DFT-r2SCAN gives AcRuGa2 (P21/m) a unit cell volume of 177.0 Å³ and a number of atoms in the cell of 8.